Formula & Symmetry & Method & Remark & Result \\
\hline
WC & P63/mmc & rSCAN & - & unit cell volume (Z = 2) 41.83 Å³; volume per atom 10.46 Å³ \\
rhombohedral ScAl₅N₆ & No. 146 & DFT-LDA & - & volume of the unit cell (hexagonal axes) 387.7 Å³; number of formula units Z 3 \\
orthorhombic Au₈Ag₃In₂ & No. 65 & DFT (PBEsol) & - & conventional cell volume (26 atoms) 506.6 Å³ \\
BaGa3SbO5 & P-1 & r2SCAN meta-GGA & - & unit-cell volume 1272 Å³; number of atoms in the cell 80; volume per atom 15.90 Å³ \\
rhombohedral MnSeO₃ & No. 148 & r²SCAN+U & - & unit cell volume (hexagonal axes) 434.4 Å³; number of atoms in the cell 30; volume per atom 14.48 Å³ \\
hexagonal Mn₃Fe₃Si₂ & No. 187 & DFT (PBEsol) & - & volume of the unit cell 86.68 Å³; number of formula units Z 1; volume per atom 10.84 Å³ \\
monoclinic Sr₄As₂ClBr & No. 10 & HSE12s & - & conventional cell volume 259.8 Å³; number of atoms in the cell 8 \\
tetragonal TiCo₂Al₂ & No. 107 & DFT (PBEsol) & - & unit cell volume (Z = 2) 124.4 Å³ \\
monoclinic Cd₂Si₂SbPAs₂ & No. 5 & DFT (PBEsol) & - & cell volume (16 atoms) 388.5 Å³ \\
trigonal SnAsBr & No. 164 & r²SCAN+rVV10 & - & unit-cell volume (Z = 2) 190.1 Å³ \\
hexagonal MoRuSi & No. 187 & HSE06 hybrid DFT & - & unit cell volume 41.01 Å³; number of formula units Z 1; volume per atom 13.67 Å³ \\
MgCo6P4 & P-6m2 & PET-OMat-S (machine-learned potential) & - & cell volume V (Z = 1) 125.1 Å³ \\
NaTi2Se3 & P63/mmc & r2SCAN meta-GGA & - & cell volume V 248.6 Å³; number of formula units Z 2 \\
Ni8O9 & Immm & r²SCAN+U & - & conventional cell volume (34 atoms) 322.3 Å³; volume per atom 9.480 Å³ \\
tetragonal Ge₃S₂Se & No. 139 & TPSS & - & unit cell volume 250.5 Å³; number of atoms in the cell 12; volume per atom 20.87 Å³ \\
tetragonal Cu₂InGaSe₄ & No. 121 & r²SCAN+rVV10 & - & conventional cell volume 364.8 Å³; number of formula units Z 2 \\
tetragonal ScPd₉Bi₂ & No. 123 & r2SCAN meta-GGA & - & unit cell volume 200.3 Å³; number of formula units Z 1; volume per atom 16.69 Å³ \\
orthorhombic Ag₃NbSeTe₃ & No. 46 & DFT (PBEsol) & - & volume of the conventional unit cell 969.3 Å³; number of atoms in the cell 32 \\
hexagonal WMoS₂Se₂ & No. 187 & GFN1-xTB (tight binding) & doubtful: it relaxed to a cell whose proportions differ from the given one's by over 8% & unit-cell volume (6 atoms) 109.0 Å³; volume per atom 18.17 Å³ \\
CuCr3V2S8 & Cm & r2SCAN meta-GGA & - & cell volume V 476.3 Å³; number of formula units Z 2; volume per atom 17.01 Å³ \\
trigonal GaInN₂ & No. 156 & vdW-DF-cx & - & cell volume V 53.91 Å³; number of formula units Z 1 \\
orthorhombic Ta₂Mo₂Ge₃Si₅ & No. 38 & r2SCAN meta-GGA & - & cell volume 349.8 Å³; number of formula units Z 2 \\
Pt8GeSi7 & Pm & DFT (PBEsol) & - & unit cell volume (16 atoms) 240.9 Å³ \\
monoclinic Pb₂Nb₂O₃(SeO₃)₄ & No. 15 & HSE06+D3 & - & volume of the unit cell (92 atoms) 1401 Å³ \\
trigonal GaAlAs₂ & No. 156 & PET-OMat-S+D3(BJ) (machine-learned potential) & - & cell volume 274.2 Å³; number of atoms in the cell 12; volume per atom 22.85 Å³ \\
orthorhombic Bi₂ZnO₄ & No. 62 & r²SCAN+rVV10 & - & cell volume V 438.8 Å³; number of formula units Z 4 \\
monoclinic Zr₆NbN₈ & No. 8 & r2SCAN meta-GGA & - & unit cell volume (Z = 2) 373.2 Å³ \\
tetragonal FePt₃ & No. 139 & r2SCAN meta-GGA & - & conventional cell volume 117.7 Å³; number of formula units Z 2; volume per atom 14.71 Å³ \\
Sn2P2S6 & C2/m & r²SCAN+rVV10 & - & cell volume (Z = 2) 500.6 Å³; volume per atom 25.03 Å³ \\
tetragonal Fe₂GeSe₄ & No. 111 & r2SCAN meta-GGA & - & cell volume V 167.1 Å³; number of formula units Z 1 \\
trigonal LaEu₂Al₆Ge₆ & No. 162 & PET-OMat-S (machine-learned potential) & - & volume of the conventional unit cell 337.9 Å³; number of atoms in the cell 15; volume per atom 22.53 Å³ \\
orthorhombic Zn₂SnO₄ & No. 55 & r²SCAN+rVV10 & - & conventional cell volume 160.0 Å³; number of atoms in the cell 14; volume per atom 11.43 Å³ \\